Simulation summary

GFN1-xTB (tight binding) gives AlAs (Pa-3) a unit cell volume (Z = 8) of 310.0 Å³.
WC predicts that cubic ScAl₃N₄ (Pm3̄m) has a unit cell volume of 74.08 Å³ and a number of formula units Z of 1.
r2SCAN+U predicts that monoclinic TiP₂O₇ (P2₁) has a cell volume (20 atoms) of 262.0 Å³ and a volume per atom of 13.10 Å³.
r2SCAN+rVV10 predicts that β-InSe (P6₃/mmc) has a conventional cell volume (Z = 4) of 236.6 Å³ and a volume per atom of 29.57 Å³.
CHGNet 0.3.0 (machine-learned potential) gives fluorite-type HgF₂ a unit cell volume of 178.8 Å³ and a number of formula units Z of 4.
PBEsol gives In4GaAlSb6 (Cm) a cell volume V of 784.2 Å³ and a number of formula units Z of 2.
r²SCAN predicts that SrAu4S3 (Ibam) has a conventional cell volume of 1503 Å³ and a number of atoms in the cell of 64.
AM05 predicts that BaAsSi (P-6m2) has a cell volume V (3 atoms) of 79.96 Å³.
PBE predicts that L12 LiAu₃ has a volume of the conventional unit cell (Z = 1) of 67.77 Å³.
r2SCAN+rVV10 predicts that orthorhombic CrHfO₅ (C222₁) has a unit-cell volume (Z = 4) of 349.2 Å³ and a volume per atom of 12.47 Å³.
PBE predicts that tetragonal LaCo₂GeSi (I4mm) has a cell volume of 166.8 Å³ and a number of atoms in the cell of 10.
r²SCAN predicts that Ca2LuPt7P3 (I-4m2) has a unit cell volume of 450.8 Å³, a number of formula units Z of 2 and a volume per atom of 17.34 Å³.
LDA predicts that cubic TaRu₃ (Pm3̄m) has a volume of the unit cell of 56.09 Å³ and a number of formula units Z of 1.
EAM (force field) predicts that NiAgCu2 (P4/mmm) has a conventional cell volume (Z = 1) of 53.31 Å³ and a volume per atom of 13.33 Å³.
r²SCAN gives rhombohedral RbHfAsS (R3m) a volume of the conventional unit cell (hexagonal axes, Z = 3) of 307.9 Å³.
PET-MAD-S 1.6 (machine-learned potential) gives SnSi2 (P3m1) a unit-cell volume (Z = 4) of 297.5 Å³.